First-principles data

Ba2CaAuO6 [Fm-3m]; DFT-r2SCAN; unit cell volume (Z = 4) 595.6 Å³
CoAu2Mo2Te5 [P-1]; r²SCAN+rVV10; unit cell volume 977.2 Å³; number of atoms in the cell 40
yttrium oxytungstate (Y2WO6) [C2/c]; DFT-r2SCAN; unit cell volume (72 atoms) 914.4 Å³
LiPdSn4 [I4/mcm]; DFT-r2SCAN; unit cell volume (Z = 4) 527.8 Å³
Sr2LaFe2RuO9 [P-3m1]; DFT-HSE06; unit cell volume (15 atoms) 181.4 Å³; volume per atom 12.09 Å³
BaLiBiTe3 [P2_1/m]; DFT-r2SCAN; unit cell volume (12 atoms) 421.7 Å³
TiAgAl2 [I-4m2]; MACE-MPA-0 (machine-learned potential); unit cell volume 129.8 Å³; number of formula units Z 2
Hf2Pb [I4/mcm]; PET-OMat-S (machine-learned potential); unit cell volume (Z = 4) 280.8 Å³; volume per atom 23.40 Å³